Computed values

Within r2SCAN+rVV10, Sr2FeO4 (I4/mmm) is found to have a conventional cell volume (14 atoms) of 180.6 Å³.
monoclinic TcIBr3 (Cc) was studied in r2SCAN+rVV10, where its volume of the unit cell equals 618.8 Å³ and its number of atoms in the cell equals 20.
Within r²SCAN, monoclinic KAgF5 (P21) is found to have a volume of the conventional unit cell of 208.2 Å³ and a number of formula units Z of 2.
Within r2SCAN+D4, zinc-blende GaAs (F-43m) is found to have a cell volume V of 179.7 Å³ and a number of atoms in the cell of 8.
hexagonal ThGe (P63/mmc) was studied in r²SCAN, where its unit cell volume equals 225.0 Å³ and its number of atoms in the cell equals 8.
Within r2SCANh, SrTa2O6 (P-31m) is found to have a cell volume of 129.2 Å³ and a number of formula units Z of 1.
cubic KFeTa2O6 (Fm-3m) was studied in MACE-MPA-0 (machine-learned potential) (remark: not the ground state), where its volume of the unit cell equals 518.7 Å³ and its number of formula units Z equals 4.
RbAg5 (P6/mmm) was studied in rev-vdW-DF2, where its conventional cell volume equals 137.1 Å³, its number of atoms in the cell equals 6 and its volume per atom equals 22.85 Å³.
NbSi3C4 (R3m) was studied in r²SCAN, where its cell volume (hexagonal axes, 24 atoms) equals 271.6 Å³.
Within r2SCAN+rVV10, Ac2TeS2 (P-3m1) is found to have a unit cell volume of 165.5 Å³ and a number of atoms in the cell of 5.
Within r2SCAN+rVV10, orthorhombic ordered SnS0.5Se1.5 (Pmn21) is found to have a volume of the unit cell (12 atoms) of 307.6 Å³.
trigonal AlSe2 (P-3m1) was studied in r2SCAN+D3(BJ), where its unit-cell volume (3 atoms) equals 61.85 Å³.
Within GGA-PBEsol, B19 MoIr is found to have a unit cell volume (Z = 2) of 58.07 Å³.
Within r2SCAN+U+rVV10, triclinic FeScSb2O6 (P-1) is found to have a unit cell volume of 585.2 Å³ and a number of atoms in the cell of 40.
Within PBE+U, tetragonal KLaV2O7 (P4/mmm) is found to have a cell volume V (11 atoms) of 149.6 Å³ and a volume per atom of 13.60 Å³.
Sc2O (P4/nmm) was studied in HSE03, where its cell volume V equals 92.23 Å³ and its number of formula units Z equals 2.